C15H9Br3N2O4S [P-1] by r²SCAN+rVV10 => m*_h (12° off [101]) 2.4 mₑ, m*_h (17° off [110]) 9.2 mₑ, m*_h (21° off [1−1−1]) 18 mₑ
Cu2TiF8 [C2/m] by r2SCAN meta-GGA => hole effective mass along the c axis 1.4 mₑ, b-axis hole mass m_h,b 48 mₑ
C13H10CuN2O4 [P21] by r²SCAN+rVV10 => m*_h (6° off [101]) 11 mₑ, hole effective mass at 25° from the a axis 38 mₑ, b-axis hole mass m_h,b 48 mₑ
V3BrCl7 [Cm] by r²SCAN+U+rVV10 => b-axis hole mass m_h,b 7.2 mₑ, hole effective mass at 3° from the a axis 9.2 mₑ
MgZr(BO3)2 [R-3] by r2SCAN meta-GGA => hole effective mass in the ab plane 2.2 mₑ, hole effective mass along the c axis 5.7 mₑ
LiAgZnF4 [Imma] by r2SCAN meta-GGA => hole effective mass along the a axis 8.7 mₑ, b-axis hole mass m_h,b 12 mₑ, hole effective mass along the c axis 17 mₑ
MnH2Br4 [P-1] by r²SCAN+U+rVV10 => hole effective mass along the a axis 0.48 mₑ, m*_h (3° off [01−1]) 20 mₑ
LiBa2UTe5 [Cmc21] by r²SCAN+rVV10 => hole effective mass along the a axis 1.0 mₑ, hole effective mass along the c axis 1.4 mₑ, b-axis hole mass m_h,b 1.4 mₑ
SrAgScSe3 [C2/m] by r2SCAN meta-GGA => b-axis hole mass m_h,b 0.22 mₑ, effective mass of holes at 5° to the c-axis 0.80 mₑ, effective hole mass along a direction tilted 5° from the normal to the b–c plane 4.3 mₑ
CoSb2O3Br2 [P-1] by r²SCAN+U+rVV10 => m*_h (27° off [1−10]) 0.67 mₑ, m*_h (7° off [110]) 3.7 mₑ, hole effective mass m_h* at 6° from the (001) normal 11 mₑ
Rb3AcO3 [Imma] by r²SCAN+rVV10 => hole effective mass along the a axis 1.4 mₑ, b-axis hole mass m_h,b 1.9 mₑ, hole effective mass along the c axis 41 mₑ
Rb2SrCaF6 [P21/c] by r2SCAN meta-GGA => hole effective mass m_h* at 2° from the (001) normal 16 mₑ, b-axis hole mass m_h,b 18 mₑ, hole effective mass at 2° from the a axis 19 mₑ
RbKNa2Li12Si4O16 [I4/m] by r2SCAN meta-GGA => hole effective mass in the ab plane 4.6 mₑ, hole effective mass along the c axis 4.6 mₑ
RbAtF [I4/mmm] by r²SCAN+rVV10 => hole effective mass in the ab plane 0.58 mₑ
K2(BF4)F2 [Cm] by r2SCAN meta-GGA => hole effective mass along the a axis 18 mₑ, b-axis hole mass m_h,b 42 mₑ
Co2(AsO4)Cl [P21/m] by r²SCAN+U => hole effective mass along [101] 2.5 mₑ, b-axis hole mass m_h,b 11 mₑ, m*_h (18° off [10−1]) 26 mₑ
C6H5AgN2S [P212121] by r²SCAN+rVV10 => hole effective mass along the a axis 0.89 mₑ, b-axis hole mass m_h,b 1.4 mₑ
RbKEu2Bi2 [P4mm] by r²SCAN+rVV10 => hole effective mass in the ab plane 36 mₑ
PtP2S6 [R3] by r²SCAN+rVV10 => hole effective mass in the ab plane 2.2 mₑ, hole effective mass along the c axis 3.5 mₑ
lutetium scandium oxide [Pnma] by r2SCAN meta-GGA => b-axis hole mass m_h,b 1.1 mₑ, hole effective mass along the a axis 6.5 mₑ, hole effective mass along the c axis 6.9 mₑ
RbLiHo2O4 [Cmcm] by r2SCAN meta-GGA => hole effective mass along the c axis 2.3 mₑ, hole effective mass along the a axis 5.0 mₑ, b-axis hole mass m_h,b 19 mₑ
LuBiO4 [I41/a] by r2SCAN meta-GGA => hole effective mass in the ab plane 3.8 mₑ, hole effective mass along the c axis 3.5 mₑ
CaHfWO6 [P-31c] by r2SCAN meta-GGA => hole effective mass in the ab plane 4.6 mₑ, hole effective mass along the c axis 5.4 mₑ
RbNa3Be4Cl12 [R32] by r²SCAN+rVV10 => hole effective mass in the ab plane 42 mₑ
Li10N3I [P-6m2] by r2SCAN meta-GGA => hole effective mass in the ab plane 1.6 mₑ, hole effective mass along the c axis 3.0 mₑ
RaBeH4 [Ama2] by r2SCAN meta-GGA => hole effective mass along the a axis 1.1 mₑ, b-axis hole mass m_h,b 2.4 mₑ, hole effective mass along the c axis 4.6 mₑ
Ba2HBr2F [P-4m2] by r²SCAN+rVV10 => hole effective mass in the ab plane 8.5 mₑ, hole effective mass along the c axis 1.4 mₑ
Na3LaCe2S6 [C2/m] by r²SCAN+rVV10 => b-axis hole mass m_h,b 30 mₑ, hole effective mass along the a axis 30 mₑ
CaMnTe2 [P-3m1] by r²SCAN+rVV10 => hole effective mass in the ab plane 0.54 mₑ, hole effective mass along the c axis 1.1 mₑ
C12H17NS2 [P21] by r²SCAN+rVV10 => hole effective mass m_h* at 17° from the (001) normal 5.4 mₑ, b-axis hole mass m_h,b 6.9 mₑ
K2Ag2BaCl6 [C2/m] by r²SCAN+rVV10 => b-axis hole mass m_h,b 1.8 mₑ, hole effective mass at 20° from the a axis 3.8 mₑ, hole effective mass m_h* at 20° from the (001) normal 13 mₑ
RbHfF5 [Cmce] by r2SCAN meta-GGA => hole effective mass along the c axis 17 mₑ, b-axis hole mass m_h,b 20 mₑ